crystal & theory & unit cell volume [Å³] & number of formula units Z \\
\hline
cubic boron nitride & PET-MAD-S 1.6 (machine-learned potential) & 46.85 & 4 \\